1. GaAlMg3S6 (#160): DFT-r2SCAN unit cell volume (hexagonal axes) 691.4 Å³, number of atoms in the cell 33
2. Au2O3 (#43): PET-OMAD-S (machine-learned potential) unit-cell volume (40 atoms) 520.3 Å³, volume per atom 13.01 Å³
3. Ga4Ti5 (#193): DFT-r2SCAN unit cell volume (18 atoms) 286.0 Å³, volume per atom 15.89 Å³
4. Ga2TiZr5C2 (#38): DFT-HSE06 unit-cell volume 342.8 Å³, number of atoms in the cell 20
5. AlInP2 (#8): r²SCANh cell volume V (24 atoms) 547.7 Å³, volume per atom 22.82 Å³
6. Ga3Rh (#136): PET-OMat (a learned potential that was trained on PBE), at its own relaxed structure and not DFT's unit cell volume (Z = 4) 290.9 Å³, volume per atom 18.18 Å³
7. ZrHfGe2O8 (#3): DFT-r2SCAN unit-cell volume 128.8 Å³, number of atoms in the cell 12
8. PtS2 (Pa-3): MACE-MPA-0 (machine-learned potential) unit-cell volume 206.1 Å³, number of formula units Z 4
9. Ga2ZnCu (#63): DFT-HSE06 cell volume (16 atoms) 253.3 Å³
10. alpha-PbO2-type GeO2: DFT-PBEsol cell volume V 110.8 Å³, number of atoms in the cell 12
11. RbBrCl3 (#1): r²SCAN+rVV10 volume of the unit cell (Z = 2) 313.0 Å³
12. MgZn (#166): DFT-r2SCAN unit-cell volume (hexagonal axes) 221.2 Å³, number of atoms in the cell 12
13. Ca3PBr2Cl (#123): PET-OMAD-S (machine-learned potential) volume of the conventional unit cell 189.4 Å³, number of atoms in the cell 7
14. Fe3O5 (#38): MACE-MPA-0 (machine-learned potential) (remark: doubtful) unit-cell volume (32 atoms) 385.4 Å³
15. WNb3S6 (#146): PET-OMat-S (machine-learned potential) volume of the conventional unit cell (hexagonal axes) 541.4 Å³, number of atoms in the cell 30
16. Cd6S3TeSe2 (P31m): PET-OMat-S+D3(BJ) (machine-learned potential) volume of the unit cell 333.9 Å³, number of atoms in the cell 12, volume per atom 27.83 Å³
17. wurtz-stannite CdLi2GeS4: DFT-r2SCAN unit cell volume 341.3 Å³, number of atoms in the cell 16
18. CuAuZr2Hf2 (#12): PET-OMat-S (machine-learned potential) cell volume 240.9 Å³, number of formula units Z 2, volume per atom 20.08 Å³
19. HfNiSi (F-43m): DFT-PBEsol cell volume V 188.6 Å³, number of atoms in the cell 12
20. Au3ZnY2Mg2 (#107): PET-MAD-S 1.6 (machine-learned potential) conventional cell volume 326.6 Å³, number of atoms in the cell 16, volume per atom 20.41 Å³
21. Ce2Br5 (#11): DFT-r2SCAN unit cell volume (Z = 2) 458.2 Å³, volume per atom 32.73 Å³
22. Ga2In3Al3P6As2 (#1): DFT-PBEsol unit cell volume (16 atoms) 363.3 Å³, volume per atom 22.70 Å³
23. GaNbTa (#42): N12 cell volume V (Z = 4) 201.7 Å³
24. WSnO5 (#38): DFT-PBEsol unit-cell volume (14 atoms) 195.7 Å³